Crystal & Symmetry & System & Functional & Remark & Result \\
\hline
VLiSi₂O₆ pyroxene & - & Li hopping between interstitial positions, ion charge: 1, path: the easiest that leads in all three directions & r2SCAN+U on a learned potential's paths & - & migration barrier in all three directions 0.89 eV \\
C₁₉H₁₁Br₂NO & P-1 & - & r2SCAN+rVV10 & - & electron density of states mass 3.9 m_e; effective density of conduction states at 300 K 1.9e+20 per cm³; distance to the next conduction band 0.13 eV; hole mass 5.0 m_e; hole density of states mass 6.2 m_e; effective density of valence states at 300 K 3.9e+20 per cm³ \\
ScWO4 & Cmmm & - & r2SCAN+U & - & gap slope with pressure -0.4 meV/GPa; calculated gap slope with log volume 0.09 eV; calculated least direct gap slope with log volume -0.04 eV; log moment slope with log volume 0.17; hydrostatic bulk modulus 214 GPa \\
Ni₃Mn₈Nb & P3m1 & - & vdW-DF-C09 & - & density of states within about 0.4 eV of the Fermi level 1.391 states/eV per atom; largest spin moment on one atom 0.009 μB \\
Rb2In2(Te4O10)(TeO3)2 & P-1 & on the r2SCAN structure & CAM-B3LYP & - & calculated band gap 7.32 eV \\
ordered ZnIn₀.₅Al₁.₅O₄ & P1 & - & GGA-PBEsol & - & lattice constant a 3.148 Å; lattice constant b 5.498 Å; lattice constant c 8.676 Å \\
Y4Ru2Au & R-3m & - & r²SCAN & - & resistivity times mean free path along worst axis 23.8 ×10⁻¹⁶ Ω m² \\
Mg₄Cd₂S₃Se₃ & P3m1 & - & PET-MAD-S 1.6 (machine-learned potential) & - & formation energy -1.31 eV per atom \\
Na2TbTmSe4 & P2/m & - & HSE & 4f levels left out & calculated band gap 2.62 eV \\
stannous sulfate & Pnma & - & r2SCAN+rVV10 & - & elastic constant (C44) 16.2 GPa; elastic constant (C55) 14.5 GPa; elastic constant (C66) 16.4 GPa \\
PdW₅Nb₆ & P4/mmm & - & r²SCAN & - & bulk modulus 235 GPa \\
TlBiMnBr6 & P-31c & - & r2SCAN+U+rVV10 shifted to the HSE06 gap & - & refractive index at long wavelengths 2.12; electronic permittivity 4.50; refractive index at 589 nm 2.23; birefringence at long wavelengths 0.035; birefringence at 589 nm 0.042; Abbe number 13 \\